{"compound": "Ba2AlTaO6 (barium aluminum tantalate)", "space_group": "Fm-3m", "method": "TASK", "remark": "doubtful", "directionally averaged hole effective mass (harmonic mean) [m_e]": 1.248}
{"compound": "KCaSb", "space_group": "P6_3/mmc", "method": "DFT (PBEsol)", "directionally averaged hole effective mass (harmonic mean) [m_e]": 0.139, "Hill shear modulus [GPa]": 20.33, "VRH Young's modulus [GPa]": 49.58, "c11 [GPa]": 60.97, "c12 [GPa]": 20.95}
{"compound": "Ba4SiGeS4Se4", "space_group": "Pm", "method": "r2SCAN meta-GGA", "directionally averaged hole effective mass (harmonic mean) [m_e]": 0.859, "Γ-point frequency of the computational cell's topmost phonon branch [cm^-1]": 519.1, "ΔE_mix vs. P21/m Ba2SiS2Se2 and P21/m Ba2GeS2Se2 [meV per atom]": 0.550}
{"compound": "ZrPt3S8", "space_group": "P-3m1", "method": "BEEF-vdW", "remark": "doubtful: it relaxed to a cell whose proportions differ from the given one's by over 8%", "directionally averaged hole effective mass (harmonic mean) [m_e]": 1.308}
{"compound": "YCuS2", "space_group": "P-42_1m", "method": "DFT (PBEsol)", "directionally averaged hole effective mass (harmonic mean) [m_e]": 1.121, "Hill shear modulus [GPa]": 29.35, "VRH Young's modulus [GPa]": 78.97, "c11 [GPa]": 117.2, "c12 [GPa]": 76.69, "c13 [GPa]": 67.53}
{"compound": "Sc2Se2Te", "space_group": "Immm", "system": "(001)-plane biaxial strain: +1%", "method": "r2SCAN meta-GGA", "directionally averaged hole effective mass (harmonic mean) [m_e]": 0.265, "strain energy per atom [meV per atom]": 2.025, "mean in-plane stress (negative in compression) [GPa]": 1.188}
{"compound": "ZnSnF6", "space_group": "P312", "method": "HSE06 hybrid DFT", "remark": "doubtful", "directionally averaged hole effective mass (harmonic mean) [m_e]": 2.630}
{"compound": "ordered Cd0.25Hg0.25Zn0.5Te0.75Se0.25", "space_group": "Cm", "method": "DFT (PBEsol)", "remark": "doubtful: the gap is so narrow that the bands may be inverted", "directionally averaged hole effective mass (harmonic mean) [m_e]": 0.077}
{"compound": "GaIn2N3", "space_group": "Imm2", "method": "SOGGA11", "remark": "doubtful: the gap is so narrow that the bands may be inverted", "directionally averaged hole effective mass (harmonic mean) [m_e]": 0.122}
{"compound": "MgPb4S5", "space_group": "R3m", "method": "rev-vdW-DF2", "directionally averaged hole effective mass (harmonic mean) [m_e]": 0.973}
{"compound": "BaMg3O4", "space_group": "Pm-3m", "method": "HSE06 hybrid DFT", "remark": "doubtful", "directionally averaged hole effective mass (harmonic mean) [m_e]": 0.632}
{"compound": "Li2PbGeCl6", "space_group": "R3", "method": "DFT (PBEsol)", "directionally averaged hole effective mass (harmonic mean) [m_e]": 2.788, "Hill shear modulus [GPa]": 8.17, "VRH Young's modulus [GPa]": 21.44, "c11 [GPa]": 32.97, "c12 [GPa]": 18.68}
{"compound": "LaZnPO", "space_group": "R-3m", "method": "DFT (PBEsol)", "directionally averaged hole effective mass (harmonic mean) [m_e]": 0.414, "Hill shear modulus [GPa]": 53.10, "VRH Young's modulus [GPa]": 135.6, "c11 [GPa]": 184.8, "c12 [GPa]": 72.33}
{"compound": "CaOCl", "space_group": "C2/m", "method": "r2SCAN+rVV10", "directionally averaged hole effective mass (harmonic mean) [m_e]": 2.432}
{"compound": "Ruddlesden-Popper Ba2ZrO4", "space_group": "I4/mmm", "system": "+4.5% shear strain between [001] and [100]", "method": "GLLB-SC", "remark": "doubtful", "directionally averaged hole effective mass (harmonic mean) [m_e]": 1.735}
{"compound": "HfSeS4", "space_group": "P2/m", "method": "r2SCAN+D3(BJ)", "directionally averaged hole effective mass (harmonic mean) [m_e]": 0.226, "Hill shear modulus [GPa]": 25.17, "VRH Young's modulus [GPa]": 61.72, "Poisson's ratio (Voigt–Reuss–Hill average)": 0.226}